DFT results

Compound & Space group & Case & Method & Remark & Seebeck coefficient at 900 K (doping 1e+18 per cm³) [μV/K] & Seebeck coefficient at 900 K (doping 1e+19 per cm³) [μV/K] & Seebeck coefficient at 900 K (doping 1e+20 per cm³) [μV/K] & Seebeck coefficient at 900 K (doping 1e+21 per cm³) [μV/K] \\
\hline
CaPd$_2$F$_6$ & C2/c & p-type conduction & HSE06 with spin–orbit coupling & - & 749 & 551 & 352 & 154 \\
barium ditelluride & Pnma & p-type conduction & r²SCAN with spin–orbit coupling & The undoped crystal's own electrons and holes change the coefficient by 10 μV/K or more up to 10¹⁸ per cm³ at 600 K and up to 10¹⁹ at 900 K, and the second set's often at heavier doping and lower temperature too. Those values, of which some even have their sign reversed, hang on the gap, and on giving electrons and holes the same relaxation time. r2SCAN usually makes a gap too narrow. HSE06 gives these bands a gap of 0.76 eV & -96 & 133 & 288 & 112 \\